compound; space group; theory; result
Be2Sn2SbP3; C2; r²SCAN+rVV10; unit-cell volume (16 atoms) 344.8 Å³
K12S12SiTi2; P-421c, No. 114; LDA; unit-cell volume (54 atoms) 1460 Å³
lutetium nickel silicide (LuNiSi3); I4mm, No. 107; r2SCAN; "unit-cell volume 152.0 Å³; number of formula units Z 2; volume per atom 15.20 Å³"
B3 beryllium selenide; -; MACE-MPA-0 (machine-learned potential); unit-cell volume (8 atoms) 142.1 Å³
Ta-V-Ru compound Ta2VRu5; Pbam, No. 55; r2SCAN; "unit-cell volume 233.4 Å³; number of formula units Z 2"
scandium cobalt silicide (Sc2Co2Si); Immm, No. 71; r2SCAN; unit-cell volume (10 atoms) 152.8 Å³
KAcPb2Se4; I4/mmm; r2SCAN; unit-cell volume (Z = 2) 499.6 Å³
Pd-Au-Al compound PdAu2Al4; R-3m, No. 166; PBEsol; "unit-cell volume (hexagonal axes) 371.8 Å³; number of atoms in the cell 21"